BaO(100) (Fm-3m)/Ca2Ge(001) (Pnma) stack / r2SCAN+rVV10 / interfacial work of separation: 0.889 J/m^2 / shortest film–substrate distance: 2.21 angstrom / interface dipole: -1.83 eV
SrF2(111) (Fm-3m)/CsPbF3(100) (Pm-3m) stack / r2SCAN+rVV10 / interfacial work of separation: 0.417 J/m^2 / shortest film–substrate distance: 2.54 angstrom / interface dipole: 1.60 eV
Ti3Al(0001) (P6_3/mmc)/Mo2N(001) (I4_1/amd) stack / r2SCAN+rVV10 / interfacial work of separation: 4.08 J/m^2 / shortest film–substrate distance: 2.06 angstrom / contact potential difference Φ(Ti3Al) − Φ(Mo2N): 0.45 eV
Sr(0001) (P6_3/mmc)/Ba5Nb4O15(0001) (P-3m1) stack / r2SCAN+rVV10 (remark: this method failed a lab check: work of separation) / interfacial work of separation: 1.50 J/m^2
Sc2C(01-11) (P-3m1)/Pr2O2Te(102) (I4/mmm) stack / r2SCAN+rVV10 (remark: this method failed a lab check: work of separation) / interfacial work of separation: 1.01 J/m^2
CaAg(111) (Cmcm)/K3Sb(10-11) (P6_3/mmc) stack / r2SCAN+rVV10 (remark: this method failed a lab check: work of separation) / interfacial work of separation: 0.592 J/m^2
R-3m Bi2Te3(0001) on Pm-3m LaAlO3(110) / r2SCAN+rVV10 / interfacial work of separation: 0.37 J/m^2 / shortest film–substrate distance: 3.21 angstrom / interface dipole: 0.00 eV
NiSb(10-10) (P6_3/mmc)/Nb3Al2C(100) (P4_132) stack / r2SCAN+rVV10 / interfacial work of separation: 2.39 J/m^2 / shortest film–substrate distance: 1.85 angstrom / contact potential difference Φ(NiSb) − Φ(Nb3Al2C): 0.65 eV
Fm-3m CaS(100) on Fd-3m Ge(100) / r2SCAN+rVV10 / interfacial work of separation: 0.948 J/m^2 / shortest film–substrate distance: 2.51 angstrom / interface dipole: -1.85 eV
Pt2Si(100) with a Bi(0001) overlayer / r2SCAN+rVV10 / interfacial work of separation: 1.22 J/m^2 / min(W_sep, 2γ_metal): 0.62 J/m^2 / contact angle: 0 ° / interfacial spacing d: 2.59 angstrom
P-3m1 CaI2(0001) on Pm-3m SrTiO3(110) / r2SCAN+rVV10 / interfacial work of separation: 0.251 J/m^2 / shortest film–substrate distance: 3.35 angstrom / interface dipole: -0.249 eV
TiN(100) (Fm-3m)/Gd2O3(110) (Ia-3) stack / r2SCAN+rVV10 (remark: this method failed a lab check: work of separation) / interfacial work of separation: 1.23 J/m^2
NdMg2(100) (Fd-3m)/Ta5B6(111) (Cmmm) stack / r2SCAN+rVV10 / interfacial work of separation: 2.72 J/m^2 / shortest film–substrate distance: 2.39 angstrom / contact potential difference Φ(NdMg2) − Φ(Ta5B6): -1.38 eV
NbC(100) (Fm-3m)/WN(10-10) (P-6m2) stack / r2SCAN+rVV10 / interfacial work of separation: 1.10 J/m^2 / shortest film–substrate distance: 2.47 angstrom / contact potential difference Φ(NbC) − Φ(WN): -1.30 eV
HfO2(11-1) (P2_1/c)/RbHgF3(100) (Pm-3m) stack / r2SCAN+rVV10 / interfacial work of separation: 1.48 J/m^2 / shortest film–substrate distance: 2.11 angstrom / interface dipole: 1.54 eV
Ag(111) (Fm-3m)/Ca2Si(100) (Pnma) stack / r2SCAN+rVV10 (remark: this method failed a lab check: work of separation) / interfacial work of separation: 1.58 J/m^2